According to hybrid DFT (HSE06), cubic Cs2PtH6 (Fm-3m, No. 225) has an optical dielectric constant of 2.61, an optical refractive index of 1.62, a n_max − n_min of 0.000, a below-gap reflectance of 0.056 and an electronic polarizability volume of 15.1 Å³ per formula unit.
According to hybrid DFT (HSE06), hexagonal BaMnO3 (P63mc, No. 186) (r2SCAN+D3 geometry) (remark: on the structure from r²SCAN+D3) has an optical dielectric constant of 4.56.
At the hybrid DFT (HSE06) level, Au2GeS3 (Cmc21) shows an optical dielectric constant of 6.22, an optical refractive index of 2.49, a n_max − n_min of 0.349, a below-gap reflectance of 0.183 and an electronic polarizability volume of 21.0 Å³ per formula unit.
At the hybrid DFT (HSE06) level, Mg3B7O13F boracite shows an optical dielectric constant of 2.53, an optical refractive index of 1.59, a n_max − n_min of 0.026, a below-gap reflectance of 0.052 and an electronic polarizability volume of 17.6 Å³ per formula unit.